At the r2SCAN level, hexagonal FrZn3F9 (No. 191) shows a resistivity times mean free path along worst axis of 28.0 ×10⁻¹⁶ Ω m².
At the r2SCAN level, Y3Mg3Pd2Pt (P-62m) shows a resistivity times mean free path along worst axis of 26.2 ×10⁻¹⁶ Ω m².
At the r2SCAN level, tetragonal CaRhAs2 (No. 139) shows a resistivity times mean free path along worst axis of 104 ×10⁻¹⁶ Ω m².
At the r2SCAN level, monoclinic Ca2Ir2Si (No. 15) shows a resistivity times mean free path along worst axis of 88.9 ×10⁻¹⁶ Ω m².
According to r2SCAN, AgZr6N4 (Cmcm) has a resistivity times mean free path along worst axis of 26.5 ×10⁻¹⁶ Ω m².
According to r2SCAN, Sc5Rh4Ga (P4/mmm) has a resistivity times mean free path along worst axis of 23.3 ×10⁻¹⁶ Ω m².
At the r2SCAN level, tetragonal CaMg4Ge3 (No. 123) shows a resistivity times mean free path along worst axis of 73.1 ×10⁻¹⁶ Ω m².
According to r2SCAN, tetragonal TaWMo2 (No. 123) has a resistivity times mean free path along worst axis of 8.63 ×10⁻¹⁶ Ω m².